Q: What does r²SCAN+rVV10 give for monoclinic SnBa2Se2S2 [P2_1/m, no. 11]?
A: The vib. entropy (50 K) is 53.9 J/(mol K), the vib. entropy (100 K) is 125.3 J/(mol K), the vib. entropy (200 K) is 224.0 J/(mol K), the vib. entropy (298 K) is 288.4 J/(mol K), the vib. entropy (600 K) is 407.4 J/(mol K) and the vib. entropy (1000 K) is 495.6 J/(mol K).

Task: estimate the r2SCAN meta-GGA result for Mn2Fe7 [P-3m1].
Answer: hull distance 104 meV/atom, atomisation energy per atom 4.24 eV per atom, total density of states (TDOS) at EF 0.77 per eV per atom, unenhanced Sommerfeld coefficient γ 16.47 mJ/(mol K²) and D_calc 7.39 g cm⁻³

Q: What does PBEsol+DMFT give for orthorhombic Rh2SrB2 [Fddd, no. 70]?
A: The γ is 2.290 mJ/(mol K²).

Q: What does r2SCAN meta-GGA give for tetragonal SnPt4Mg3 [I4/mmm, no. 139]?
A: The hull distance is 47 meV/atom, the atomisation energy per atom is 4.68 eV per atom, the total density of states (TDOS) at EF is 0.24 per eV per atom, the unenhanced Sommerfeld coefficient γ is 4.64 mJ/(mol K²), the D_calc is 12.56 g cm⁻³ and the formation energy per atom including spin-orbit coupling is -0.750 eV per atom.